Computed values

Formula; Space group; Case; Theory; Result
Ba2CuSn3; Fmmm; -; r2SCAN; "reflectivity (450 nm) 41 %; reflectivity (550 nm) 44 %; reflectivity (633 nm) 48 %; reflectivity (650 nm) 48 %"
Ag5Zn2In2; P-1; -; r2SCAN; "reflectivity (450 nm) 78 %; reflectivity (550 nm) 79 %; reflectivity (633 nm) 81 %; reflectivity (650 nm) 81 %"
scheelite-type LuVO4; I41/a; Ag substituting for V, 1 in 4; HSE06; calculated E_LUMO − E_HOMO 1.803 eV
cinnabar-type mercury(II) telluride; -; Sb incorporated on the Te sublattice, in the growth that favours it most; r²SCAN+rVV10 with HSE06 band edges; "formation energy at the VBM for charge state +1 0.43 eV; formation energy at the VBM for charge state -1 0.76 eV"
cuspidine-type Pr4Ga2O9; -; Ga antisite on the Pr site, site 4e at 0.17 0.62 0.57; r²SCAN with HSE06 band edges; "number of unpaired spins in the +3 charge state (4f electrons not counted) 1; number of unpaired spins in the +2 charge state (4f electrons not counted) 0.00; number of unpaired spins in the 0 charge state (4f electrons not counted) 0.00; number of unpaired spins in the -2 charge state (4f electrons not counted) 0.00"
HfZrCoCu; F-43m; -; r2SCAN; "abs(m_spin) on Hf (SOC) 0.24 μB; abs(m_spin) on Zr (SOC) 0.27 μB; abs(m_spin) on Co (SOC) 1.52 μB; spin contribution to the total magnetic moment with SOC 0.41 μB per formula unit"
HfNI; R-3m; at 600 K; r²SCAN+rVV10; "cubic anharmonic force as a percentage of the harmonic force at classical thermal displacements 18; 100 × τ_4ph⁻¹/τ_total⁻¹ for heat-carrying modes 12; tunnelling contribution as a percentage of thermal conductivity 2"
Ba2ZnMoN4; Pmmn; -; r2SCAN; "energy above the convex hull 23 meV per atom; atomization energy per atom 4.61 eV atom⁻¹; ρ 5.88 g cm⁻³"